{"formula": "scheelite-type lanthanum arsenate", "xc": "PET-OMAD-S (machine-learned potential)", "lowest ω_opt(Γ) (< 0 if imaginary) [1/cm]": 35.31}
{"formula": "SrSi4O9", "sg": "P321, #150", "xc": "MPB, on r2SCAN with the gap of HSE06", "shortest wavelength with anomalous dispersion in a waveguide [nm]": 560}
{"formula": "BaGd2PdO5", "sg": "P4/mbm", "case": "155Gd Mössbauer spectrum", "xc": "r2SCAN", "Gd IS (vs. SmPd3 source) [mm/s]": 0.55, "quadrupolar coupling constant at the Gd nucleus [mm/s]": 4.50, "EFG Vzz (Gd) [×10²¹ V/m²]": 10.2, "EFG asymmetry (Gd)": 0.12}
{"formula": "Tb2OSeF2", "sg": "P63/m, #176", "case": "T/K = 600", "xc": "r2SCAN", "lattice contribution to the thermal conductivity along a within one grain of size 100 nm [W/mK]": 1.0, "lattice thermal conductivity along the b axis within a single 100 nm grain [W/mK]": 1.0, "lattice thermal conductivity along the c axis within a single 100 nm grain [W/mK]": 2.7}
{"formula": "FeRhPd2", "sg": "Pmmn, #59", "xc": "r2SCAN", "N_3d(EF) of Fe in states/(eV·Fe atom)": 0.40, "N_4d(EF) of Rh in states/(eV·Rh atom)": 0.92, "N_4d(EF) of Pd in states/(eV·Pd atom)": 0.43}
{"formula": "Ti6NiIn2", "sg": "P-62m, #189", "xc": "r2SCAN", "closest Ti–Ni contact distance [Å]": 2.45, "closest Ti–In contact distance [Å]": 2.87}
{"formula": "NpHCl5", "sg": "C2/c, #15", "xc": "r2SCAN+rVV10", "magnetic moment per atom [μ_B/atom]": 0.43}
{"formula": "LaNi2Al5", "sg": "Immm", "xc": "r2SCAN", "electron occupation of the 3p subshell per aluminum atom": 2.2, "occupied Al 3p band centre relative to EF [eV]": -3.50}
{"formula": "SrCu5", "sg": "F-43m, #216", "xc": "r2SCAN", "D(EF) [per eV per atom]": 0.53}
{"formula": "Sr2AlO3F", "sg": "P4/nmm, #129", "xc": "r2SCAN shifted to the HSE06 gap", "E_onset (direct absorption, α = 1/μm) [eV]": 5.99, "theoretical E_onset − Eg [eV]": 0.92, "E_onset (direct absorption, α = 10/μm) [eV]": 6.95, "coefficient of direct absorption for 589 nm light [per μm]": 0.00, "ideal PCE at 0.5 μm absorber thickness (direct transitions only) [%]": 0.0}
{"formula": "VCrCoSi", "sg": "F-43m, #216", "xc": "HSE06", "theoretical band gap [eV]": 1.00}
{"formula": "CuMgF6", "sg": "P312, #149", "xc": "HSE06", "largest magnitude of the magnetisation integrated over one Cu-centred atomic sphere [Bohr magnetons]": 0.58, "largest magnitude of the magnetisation integrated over one F-centred atomic sphere [Bohr magnetons]": 0.14}
{"formula": "Ni3GeS4", "sg": "C2, #5", "xc": "HSE06", "theoretical smallest valence-to-conduction band separation at the same k-point [eV]": 1.06}
{"formula": "Pd4Au3Ge", "sg": "I4/mmm, #139", "xc": "r2SCAN", "intensity reflection coefficient at 450 nm [%]": 52, "intensity reflection coefficient at 550 nm [%]": 58, "intensity reflection coefficient at 633 nm [%]": 61, "intensity reflection coefficient at 650 nm [%]": 62}
{"formula": "PbZr2O2", "sg": "I4/mmm", "xc": "r2SCAN", "unscreened intraband plasma energy [eV]": 4.07, "minimum unscreened plasma energy over polarizations [eV]": 1.48, "lowest plasmon energy ħω_pl [eV]": 14.68, "solar absorptance αs (opaque) [%]": 53, "T_vis of a 10 nm film [%]": 39, "spectral width of the hyperbolic regime [eV]": 0.28}
{"formula": "Mg4TiN4", "sg": "P-1, #2", "case": "C substitutional on N, most favourable growth environment for this defect, position 2i, (x, y, z) = (0.49, 0.81, 0.89)", "xc": "r2SCAN with HSE06 band edges", "defect formation energy ΔHD,q (q = 0, EF = EV) [eV]": 2.19, "defect formation energy ΔHD,q (q = -1, EF = EV) [eV]": 3.56}